{"compound": "NbW2MoS8", "space_group": "Pmm2", "method": "rev-vdW-DF2", "density of states within about 0.4 eV of the Fermi level [states/eV per atom]": 0.300}